DFT results

When Sn2P2Se6 (P21/c) is calculated with r2SCAN+SOC, the valence spin splitting is 0.00 meV, the valence spin splitting coefficient α is 0.00 eV Å, the conduction spin splitting is 0.00 meV and the conduction spin splitting coefficient α is 0.00 eV Å. When orthorhombic NaClO4 (Cmcm) is calculated with r2SCAN+SOC, the valence spin splitting is 0.00 meV, the valence spin splitting coefficient α is 0.00 eV Å, the conduction spin splitting is 0.00 meV and the conduction spin splitting coefficient α is 0.00 eV Å. When Pb2MgUO6 (P21/c) is calculated with r2SCAN+SOC, the valence spin splitting is 0.00 meV, the valence spin splitting coefficient α is 0.00 eV Å, the conduction spin splitting is 0.00 meV and the conduction spin splitting coefficient α is 0.00 eV Å. When Ti2Pd2AlSb (I-42d) is calculated with r2SCAN+SOC, the valence spin splitting is 0.00 meV, the conduction spin splitting is 0.00 meV and the conduction spin splitting coefficient α is 0.13 eV Å. When SnAcRbS3 (P21/m) is calculated with r2SCAN+SOC, the valence spin splitting is 0.00 meV, the valence spin splitting coefficient α is 0.00 eV Å, the conduction spin splitting is 0.00 meV and the conduction spin splitting coefficient α is 0.00 eV Å. When TiCaN2 (Pna21) is calculated with r2SCAN+SOC, the valence spin splitting is 0.00 meV and the conduction spin splitting is 2 meV. We ran r2SCAN+SOC on PdLaSbO6 (P-31c) and found that its valence spin splitting is 0.00 meV, its valence spin splitting coefficient α is 0.00 eV Å, its conduction spin splitting is 0.00 meV and its conduction spin splitting coefficient α is 0.00 eV Å. We ran r2SCAN+SOC on LuTiO3I (C2/m) and found that its valence spin splitting is 0.00 meV, its valence spin splitting coefficient α is 0.00 eV Å, its conduction spin splitting is 0.00 meV and its conduction spin splitting coefficient α is 0.00 eV Å. We ran r2SCAN+SOC on PbSr4O6 (R-3c) and found that its valence spin splitting is 0.00 meV, its valence spin splitting coefficient α is 0.00 eV Å, its conduction spin splitting is 0.00 meV and its conduction spin splitting coefficient α is 0.00 eV Å. When BeCaTeO5 (C2/c) is calculated with r2SCAN+SOC, the valence spin splitting is 0.00 meV, the valence spin splitting coefficient α is 0.00 eV Å, the conduction spin splitting is 0.00 meV and the conduction spin splitting coefficient α is 0.00 eV Å. When tetragonal BaTiO3 (P4mm) is calculated with r2SCAN+SOC, the valence spin splitting is 0.00 meV and the conduction spin splitting is 0.00 meV. When MgS (P63/m) is calculated with r2SCAN+SOC, the valence spin splitting is 0.00 meV, the valence spin splitting coefficient α is 0.00 eV Å, the conduction spin splitting is 0.00 meV and the conduction spin splitting coefficient α is 0.00 eV Å. When Y3SbS6 (Cmc21) is calculated with r2SCAN+SOC, the valence spin splitting is 0.00 meV and the conduction spin splitting is 1 meV. When C36H38N4O2 (C2) is calculated with r2SCAN+SOC, the valence spin splitting is 0.00 meV and the conduction spin splitting is 0.00 meV. When Ba2BiSbO6 (R-3) is calculated with r2SCAN+SOC, the valence spin splitting is 0.00 meV, the valence spin splitting coefficient α is 0.00 eV Å, the conduction spin splitting is 0.00 meV and the conduction spin splitting coefficient α is 0.00 eV Å. We ran r2SCAN+SOC on TiZrCa2Si2O10 (P-1) and found that its valence spin splitting is 0.00 meV, its valence spin splitting coefficient α is 0.00 eV Å, its conduction spin splitting is 0.00 meV and its conduction spin splitting coefficient α is 0.00 eV Å. We ran r2SCAN+SOC on Cs2LaTa6O3Br15 (P-31c) and found that its valence spin splitting is 0.00 meV, its valence spin splitting coefficient α is 0.00 eV Å, its conduction spin splitting is 0.00 meV and its conduction spin splitting coefficient α is 0.00 eV Å. We ran r2SCAN+SOC on C4H14Cl2N2O (C2/c) and found that its valence spin splitting is 0.00 meV, its valence spin splitting coefficient α is 0.00 eV Å, its conduction spin splitting is 0.00 meV and its conduction spin splitting coefficient α is 0.00 eV Å. When CsRbSe2H2 (I4/m) is calculated with r2SCAN+SOC, the valence spin splitting is 0.00 meV, the valence spin splitting coefficient α is 0.00 eV Å, the conduction spin splitting is 0.00 meV and the conduction spin splitting coefficient α is 0.00 eV Å. When CH7N5O3 (P-1) is calculated with r2SCAN+SOC, the valence spin splitting is 0.00 meV, the valence spin splitting coefficient α is 0.00 eV Å, the conduction spin splitting is 0.00 meV and the conduction spin splitting coefficient α is 0.00 eV Å. We ran r2SCAN+SOC on C18H15BrF3NO (P1) and found that its valence spin splitting is 1 meV and its conduction spin splitting is 0.00 meV. When Ac2PH2Br (P-3m1) is calculated with r2SCAN+SOC, the valence spin splitting is 0.00 meV, the valence spin splitting coefficient α is 0.00 eV Å, the conduction spin splitting is 0.00 meV and the conduction spin splitting coefficient α is 0.00 eV Å. When C10H19NO6 (P1) is calculated with r2SCAN+SOC, the valence spin splitting is 0.00 meV and the conduction spin splitting is 0.00 meV. We ran r2SCAN+SOC on Cs2HfBi2 (Ibam) and found that its valence spin splitting is 0.00 meV, its valence spin splitting coefficient α is 0.00 eV Å, its conduction spin splitting is 0.00 meV and its conduction spin splitting coefficient α is 0.00 eV Å. We ran r2SCAN+SOC on USc2O6 (P42/mnm) and found that its valence spin splitting is 0.00 meV, its valence spin splitting coefficient α is 0.00 eV Å, its conduction spin splitting is 0.00 meV and its conduction spin splitting coefficient α is 0.00 eV Å. We ran r2SCAN+SOC on K2PtN4O8Cl2 (P21/c) and found that its valence spin splitting is 0.00 meV, its valence spin splitting coefficient α is 0.00 eV Å, its conduction spin splitting is 0.00 meV and its conduction spin splitting coefficient α is 0.00 eV Å. When ScBi2Cs3S6 (C2/m) is calculated with r2SCAN+SOC, the valence spin splitting is 0.00 meV, the valence spin splitting coefficient α is 0.00 eV Å, the conduction spin splitting is 0.00 meV and the conduction spin splitting coefficient α is 0.00 eV Å. When ZnCu2SiTeSe3 (Cm) is calculated with r2SCAN+SOC, the valence spin splitting is 2 meV, the valence spin splitting coefficient α is 0.16 eV Å, the conduction spin splitting is 4 meV and the conduction spin splitting coefficient α is 0.39 eV Å. When RuGe4P4 (P1) is calculated with r2SCAN+SOC, the valence spin splitting is 0.00 meV, the valence spin splitting coefficient α is 0.06 eV Å, the conduction spin splitting is 0.00 meV and the conduction spin splitting coefficient α is 0.11 eV Å. We ran r2SCAN+SOC on C22H10N8PtS8 (P-1) and found that its valence spin splitting is 0.00 meV, its valence spin splitting coefficient α is 0.00 eV Å, its conduction spin splitting is 0.00 meV and its conduction spin splitting coefficient α is 0.00 eV Å. When NaKRb2Br4 (P2/m) is calculated with r2SCAN+SOC, the valence spin splitting is 0.00 meV, the valence spin splitting coefficient α is 0.00 eV Å, the conduction spin splitting is 0.00 meV and the conduction spin splitting coefficient α is 0.00 eV Å. When Li2Fr2SiO4 (P-1) is calculated with r2SCAN+SOC, the valence spin splitting is 0.00 meV, the valence spin splitting coefficient α is 0.00 eV Å, the conduction spin splitting is 0.00 meV and the conduction spin splitting coefficient α is 0.00 eV Å.